Ir2Bi5O12 [C2/m, monoclinic] by r²SCAN+DMFT at 600 K, paramagnetic => mass enhancement by DMFT 1.29, electronic heat capacity coefficient γ by DMFT, per formula unit 12.9 mJ/(mol K²), largest instantaneous local moment along one axis by DMFT 1.35 μB, paramagnet's largest lasting local moment along one axis by DMFT 0.26 μB, paramagnet's gap by DMFT 0.0 eV
GaTi3N2 [P63/mmc] by PBEsol+DMFT at 600 K, paramagnetic => mass enhancement by DMFT 1.20, electronic heat capacity coefficient γ by DMFT, per formula unit 12.7 mJ/(mol K²), instantaneous local moment by DMFT 1.529 μB, lasting local moment by DMFT 0.15 μB, paramagnet's gap by DMFT 0.0 eV
rutile niobium dioxide by PBEsol+DMFT at 600 K, paramagnetic => mass enhancement by DMFT 1.20, electronic heat capacity coefficient γ by DMFT, per formula unit 4.3 mJ/(mol K²), largest instantaneous local moment along one axis by DMFT 1.44 μB, paramagnet's largest lasting local moment along one axis by DMFT 0.14 μB, paramagnet's gap by DMFT 0.0 eV [measured: NbO2 (I41/a): band gap = 0.88 eV]